Sc2Cl2I3Br in P1, No. 1; r²SCAN+D3(BJ); unit-cell volume: 274.6 Å³; number of formula units Z: 1
Lu5Sn3 intermetallic in P63/mcm, No. 193; PET-OMat-S (machine-learned potential); volume of the conventional unit cell (Z = 2): 424.6 Å³
ZnAl2GeN4 in I-42m, No. 121; DFT-r2SCAN; unit-cell volume (Z = 2): 173.6 Å³; volume per atom: 10.85 Å³
BiAu3I6 in P312; r²SCAN+rVV10; cell volume: 370.4 Å³; number of atoms in the cell: 10; volume per atom: 37.04 Å³
hafnium zirconium silicide HfZrSi4 in F222, No. 22; optB86b-vdW; cell volume: 392.2 Å³; number of atoms in the cell: 24; volume per atom: 16.34 Å³
lead mercury sulfide PbHgS2 in P-6m2, No. 187; r²SCAN+rVV10; volume of the conventional unit cell: 256.6 Å³; number of atoms in the cell: 8
In2BiP in I-42d; r²SCAN+rVV10; unit cell volume (16 atoms): 496.2 Å³
delafossite YCuO2 in R-3m, No. 166; DFT-PBEsol (remark: doubtful: it relaxed to a cell whose proportions differ from the given one's by over 8%); unit cell volume (hexagonal axes, Z = 3): 180.6 Å³